Simulation summary

According to r²SCAN, Ni2Mo6N9 in P63/mcm has a crystal density of 7.97 g/cm³, a decomposition energy ΔE_d (compound minus competing phases) of 29 meV/atom, an E_coh of 5.50 eV atom⁻¹ and a D(E_F) of 0.12 per eV per atom.
According to r2SCAN+rVV10, amorphous La32Nb28Zr28Bi12 oxide (remark: a learned potential made the glass) has a volumetric mass density of 5.97 g/cm³.
According to r²SCAN, GdZrO4 in P1 has a crystal density of 6.63 g/cm³, a decomposition energy ΔE_d (compound minus competing phases) of 103 meV/atom and an E_coh of 6.86 eV atom⁻¹.
According to r2SCAN+U, Gd3MoO7 in P212121 has a crystal density of 7.63 g/cm³ and a decomposition energy ΔE_d (compound minus competing phases) of 3 meV/atom.
Measurements on Ga (Cmce) find a density of 5.9 g/cm³ (298 K, rounded value). According to r²SCAN, gamma-gallium has a crystal density of 6.34 g/cm³.
According to r2SCAN+rVV10, glassy (Al2O3)0.819(Nb2O5)0.086(WO3)0.095 (remark: a learned potential made the glass) has a mass per unit volume of 3.767 g/cm³, a Young modulus of 141.235 GPa, an avg. CN of cations of 4.785, a bond length (mean) of 1.831 Å and a formation energy E_f of -3.105 eV atom⁻¹.
Experiment gives Sn (I41/amd) a density of 7.28 g/cm³ (white (β), 298 K) and a cohesive energy of 3.13 eV per atom. At the r²SCAN level, β-tin shows a crystal density of 7.15 g/cm³, a decomposition energy ΔE_d (compound minus competing phases) of 126 meV/atom, an E_coh of 3.13 eV atom⁻¹ and a D(E_F) of 0.44 per eV per atom.
According to a learned potential, glassy (Al2O3)0.408(SiO2)0.592 has a density (d) of 2.578 g/cm³, a number density of 76.764 atoms/nm³ and a cation coordination number (average) of 4.218.